Formula & Space group & Theory & Remark & Result \\
\hline
A15 IrNb3 & - & PBEsol & - & volume of the unit cell (Z = 2) 133.7 Å³ \\
AgLuOS & #119 & PBE & - & cell volume 283.0 Å³; number of atoms in the cell 16; volume per atom 17.69 Å³ \\
AlTiC2 & #187 & PBEsol & - & conventional cell volume (4 atoms) 46.38 Å³; volume per atom 11.59 Å³ \\
In2NSb & P3m1 & WC & - & unit cell volume (4 atoms) 89.69 Å³ \\
Bi2Sr2O5 & #62 & revPBE & - & cell volume 750.6 Å³; number of formula units Z 4 \\
GaLiGeS4 & #82 & HSEsol & - & cell volume (14 atoms) 298.6 Å³; volume per atom 21.33 Å³ \\
Zr3CdO & #63 & r2SCAN & - & cell volume V 364.5 Å³; number of atoms in the cell 20 \\
HgSHCl & #186 & r2SCAN+rVV10 & - & unit cell volume (Z = 2) 162.6 Å³ \\
alpha-CsCl & Pm-3m & r2SCAN+rVV10 & - & cell volume 68.16 Å³; number of atoms in the cell 2 \\
GaSnSb & P-3m1 & PBEsol & - & cell volume V (6 atoms) 185.6 Å³ \\
C4H8N3O3P & #4 & r2SCAN+rVV10 & - & unit cell volume 348.5 Å³; number of atoms in the cell 38 \\
Al2CuPd2Y3Mg & #38 & r2SCAN & - & unit-cell volume (Z = 2) 363.0 Å³ \\
Zn2LiNaK2Te4 & #21 & WC & - & unit-cell volume 571.1 Å³; number of formula units Z 2 \\
PdPtTe4 & #14 & PET-OMAD-S (machine-learned potential) & - & volume of the conventional unit cell 286.0 Å³; number of atoms in the cell 12; volume per atom 23.84 Å³ \\
Mg4KSb3 & #123 & r2SCAN & - & unit cell volume 245.6 Å³; number of atoms in the cell 8; volume per atom 30.70 Å³ \\
Bi3AuZr5 & #193 & r2SCAN & - & cell volume V 407.5 Å³; number of formula units Z 2 \\
Mg2Ba2Te3Se & #6 & PBEsol+D3(BJ) & - & cell volume 238.4 Å³; number of atoms in the cell 8; volume per atom 29.81 Å³ \\
Ga6Ni5Mn & #71 & r2SCAN & not the ground state; doubtful: it relaxed to a cell whose proportions differ from the given one's by over 8% & cell volume (Z = 2) 295.4 Å³ \\
Sn5C3 & #25 & PBEsol & - & unit-cell volume 154.7 Å³; number of atoms in the cell 8 \\
Sn2Ca5As6 & #55 & r2SCAN & - & volume of the conventional unit cell 672.1 Å³; number of formula units Z 2 \\
Al15ZnIr16 & #225 & r2SCAN & - & volume of the unit cell (128 atoms) 1715 Å³; volume per atom 13.40 Å³ \\
InGaNBi & #6 & PBEsol & - & unit cell volume (Z = 2) 169.9 Å³; volume per atom 21.24 Å³ \\
cubic CoSe2 & - & OFR2 & - & conventional cell volume (Z = 4) 195.5 Å³ \\
RhLu3S6 & #43 & r2SCAN+rVV10 & - & unit cell volume (Z = 8) 1754 Å³ \\
Hg3TeI4 & Cc & r2SCAN+rVV10 & - & unit cell volume 1215 Å³; number of atoms in the cell 32 \\
SnPb2MgS4 & #10 & SCAN & - & unit cell volume 189.1 Å³; number of formula units Z 1; volume per atom 23.63 Å³ \\
V5Hf & #65 & BEEF-vdW & - & volume of the unit cell 179.5 Å³; number of atoms in the cell 12 \\
TlV3O8 & P21/m & HSE06 & - & conventional cell volume (Z = 2) 350.2 Å³ \\
KLiZn3O4 & Cm & MACE-MPA-0 (machine-learned potential) & - & cell volume (Z = 2) 234.0 Å³ \\
CaCuFeGe2 & I-4m2 & PBEsol & not the ground state & volume of the conventional unit cell (Z = 2) 167.1 Å³ \\
In2Sr6P & #14 & r2SCAN & - & unit cell volume (Z = 2) 727.4 Å³ \\
Ca4As2ClI & #166 & LDA & - & unit cell volume (hexagonal axes) 645.3 Å³; number of formula units Z 3 \\